First-principles data

formula  symmetry  method  remark  energy of mixing from AgCl and AgI in the Fm-3m structure [meV/atom]
Ag2ICl  P4/mmm  PET-OMAD-S (machine-learned potential)  doubtful: the cell and its end members may not have kept one structure  22.87